crystal & symmetry & method & result \\
\hline
tetragonal Ti₄NbRh₃ & #123 & r2SCAN & volume 15.3 Å³/atom \\
monoclinic RbSb₂ & #12 & HSE06 with spin–orbit coupling & undoped conductivity over relaxation time (600 K) 0.0015 ×10¹⁸ per Ω m s; undoped conductivity over relaxation time (900 K) 0.044 ×10¹⁸ per Ω m s \\